DFT results

With r²SCAN, we obtain for PdPt2Zn4 (I4/mmm) a states at Fermi level with spin-orbit coupling of 0.23 per eV per atom.

With r2SCAN+rVV10, we obtain for triclinic Rb4SnGeSe6 (P1, #1) a computed band gap of 2.13 eV.

Calculations on hexagonal Zr3CoNi2Al3 (P-62m, #189) with PET-OMat-S (machine-learned potential) yield an energy of formation of -0.62 eV/atom.

Calculations on F-43m AlP(100) on F-43m ZnS(100), fit 2 with HSE yield a valence offset (film less substrate) of 0.32 eV.

Calculations on the tetragonal Mg2HgCdS4(110) surface (I-42m, #121) (outermost layer HgCdS2, subsurface Mg2S2 and, on the other side, outermost layer Mg2S2, subsurface HgCdS2) with r²SCAN yield a mean surface energy of 0.51 J/m², a filled surface states above valence top of 0.25 eV and a mean tensile surface stress averaged over directions of 0.0 N/m.

Calculations on Nb2O5-doped HfO2 glass (23.5 mol% Nb2O5) with r2SCAN+rVV10 (remark: a learned potential made the glass; this method failed its lab check; its conductivities tend to be low) yield a Allen-Feldman thermal conductivity (100 K) of 0.375 W/(m K), a Allen-Feldman thermal conductivity (150 K) of 0.524 W/(m K), a Allen-Feldman thermal conductivity (200 K) of 0.638 W/(m K), a Allen-Feldman thermal conductivity (250 K) of 0.723 W/(m K), a Allen-Feldman thermal conductivity (400 K) of 0.866 W/(m K) and a Allen-Feldman thermal conductivity (500 K) of 0.912 W/(m K).

With r2SCAN+U, we obtain for Na2MnFeO4 (P2/m) a volume of 10.6 Å³/atom.

Calculations on tetragonal SnSiSe4 (P-42c, #112) with HSE06 + spin-orbit coupling yield a undoped Seebeck coefficient with scattering by density of states (900 K) of -631 μV/K.

Calculations on rhombohedral AgZr4Se8 (R-3m, #166) with r2SCAN+rVV10 yield an interband ε2 (0.5 eV) of 0.44, an interband ε2 (0.75 eV) of 0.23, an interband ε2 (1 eV) of 0.10, an interband ε2 (1.25 eV) of 0.28, an interband ε2 (1.5 eV) of 2.8 and an interband ε2 (2 eV) of 12.

With r2SCAN+rVV10 shifted to the HSE06 gap, we obtain for RbTl2USe4 (P2/m) a refractive index at long wavelengths of 2.84, an electronic permittivity of 8.06, a refractive index at 589 nm of 3.12, a birefringence at long wavelengths of 0.559, a birefringence at 589 nm of 0.530 and an onset of direct absorption at 1 per μm of 1.20 eV.

With r²SCAN, we obtain for monoclinic La8Ag2Sn (C2/m, #12) a colour CIELAB (L*) of 84, a colour CIELAB (a*) of -1, a colour CIELAB (b*) of 6 and a colour CIELAB (C*) of 6.

With r²SCAN, we obtain for Ca3Sc2(SeO3)6 (R-3c) an energy above hull of 0.0 meV/atom, a cohesive energy of 4.78 eV/atom and a density of 3.75 g/cm³.

Calculations on LiMgCuSn (F-43m) with DFT-LDA yield a volume of 15.6 Å³/atom.

Calculations on monoclinic Nb3WSe8 (Cm, #8) with HSE yield a computed gap of one spin of 0.69 eV.

With r²SCAN, we obtain for trigonal ZnRhF6 (P-31c, #163) an energy above hull of 6 meV/atom, a cohesive energy of 3.56 eV/atom and a density of 4.87 g/cm³.

Calculations on tetragonal BeCd4Se5 (I-4, #82) with r²SCAN yield an energy of formation of -0.77 eV/atom.

With r2SCAN+rVV10, we obtain for amorphous Al76Hf15Si9 oxide (remark: a learned potential made the glass) a Cahill-Pohl minimum thermal conductivity at 300 K of 1.3 W/(m K), a Cahill-Pohl minimum thermal conductivity at high temperature of 1.6 W/(m K), a longitudinal speed of sound of 6.67 km/s and a transverse speed of sound of 3.70 km/s.

With r2SCAN+rVV10, we obtain for orthorhombic Ca5In2Sb6 (Pbam, #55) an electron mass (along c) of 0.22 m_e, an electron mass (along b) of 0.27 m_e and an electron mass (along a) of 1.7 m_e.

Calculations on C3H10CdCl2O2S (Pna21) with r2SCAN+rVV10 yield a field gradient Vzz (Cd) of 2.39 ×10²¹ V/m², a field gradient's asymmetry (Cd) of 0.73, a field gradient Vzz (S) of -20.9 ×10²¹ V/m², a field gradient's asymmetry (S) of 0.48, a quadrupole coupling size (S) of 35.1 MHz and a highest NQR line (S) of 18.2 MHz.

With HSE, we obtain for rocksalt indium(III) phosphide (pressure: 1 GPa) a computed band gap of 0.00 eV. Experiment gives InP (phase not stated) at ambient pressure a band gap of 1.4 eV (77 K, optical).

Calculations on Al on a CdTe(110) substrate with r2SCAN with HSE06 band edges (remark: this method failed a lab check: a barrier's change between two contacts on one III–V crystal; this method failed a lab check: a barrier's change between two nitrides or other such compounds on Si or Ge) yield an electron barrier of 0.20 eV and a hole barrier of 1.04 eV. Experimentally, Al on CdTe has a Schottky barrier for electrons of 0.76 eV (n-type) and a Schottky barrier for holes of 0.68 eV (interface Fermi level relative to valence band maximum).

Calculations on tetragonal Ba2MgPt4Ge3 (P-4m2, #115) with r²SCAN yield an electrons per atom (filled shells, Ge 4p) of 3.1 and a band centre from the Fermi level (filled shells, Ge 4p) of -3.44 eV.

Calculations on orthorhombic Mg8PSe7 (Imma, #74) (pair arrangement: intermediate) with r²SCAN yield a computed widest gap near the Fermi level of 1.978 eV and a computed gap between filled and empty levels of 0.899 eV.

With r2SCAN+U, we obtain for orthorhombic Co2(SeO3)F2 (Pnma, #62) (at a temperature of 600 K) a lattice thermal conductivity of 2.7 W/(m K), an isotopically pure lattice thermal conductivity of 2.7 W/(m K), a lattice thermal conductivity in 100 nm grains of 2.3 W/(m K), a lattice thermal diffusivity of 0.86 mm²/s, an isochoric heat capacity of 3.19 MJ/(m³ K) and a heat capacity weighted anharmonic linewidth percent of frequency of 4.9.

Calculations on orthorhombic Ir2PtZn4 (Cmmm, #65) with r²SCAN yield an elastic constant (C11) of 255 GPa, an elastic constant (C12) of 153 GPa, an elastic constant (C13) of 140 GPa, an elastic constant (C22) of 303 GPa, an elastic constant (C23) of 96.2 GPa and an elastic constant (C33) of 279 GPa.

With r²SCAN, we obtain for tetragonal Ni9Zn2Sn (P4/mmm, #123) an absorption of a small sphere in water (400 to 700 nm) of 20 μm²/μm³ and an absorption of a small sphere in water (700 to 1350 nm) of 3.4 μm²/μm³.

Calculations on Fr2TcF6 (P-3m1) with r²SCAN yield a rms displacement along one axis at 298 K (Fr) of 0.144 Å, a rms displacement along one axis at 298 K (Tc) of 0.121 Å and a rms displacement along one axis at 298 K (F) of 0.162 Å.

Calculations on orthorhombic Ga5P3Te3 (Pmm2, #25) with r2SCAN+rVV10 yield a plasma frequency of 0.38 eV, a rms Fermi velocity of 2.41 ×10⁵ m/s, a resistivity times mean free path of 866 ×10⁻¹⁶ Ω m², a lowest plasma frequency of 0.28 eV, a highest plasma frequency of 0.47 eV and a resistivity times mean free path along best axis of 578 ×10⁻¹⁶ Ω m².

With r2SCAN with HSE06 band edges, we obtain for cobalt substituting for magnesium in monoclinic Mg5ZnO6 (C2/m, #12) (at (0, 0, 0), Wyckoff 2a) (remark: further charges may be stable) a transition level above valence band (+2/+1) of 0.74 eV, a transition level below conduction band (+2/+1) of 4.76 eV, a transition level above valence band (+1/0) of 2.34 eV, a transition level below conduction band (+1/0) of 3.16 eV, a transition level above valence band (0/-1) of 4.45 eV and a transition level below conduction band (0/-1) of 1.06 eV.

Calculations on monoclinic YPt2B2 (C2/c, #15) with r²SCAN yield a states at the Fermi level of 0.40 per eV per atom.

With r2SCAN with HSE06 band edges, we obtain for HfRh3 on a SiGe(110) substrate (remark: this method failed its lab check) an electron barrier of 0.72 eV and a hole barrier of 0.31 eV.

Calculations on rhenium substituting for hafnium in cotunnite hafnium dioxide (sublattice concentration 1/8) with r2SCAN+D3(BJ)-ATM yield a net spin moment of the cell of 3 μB.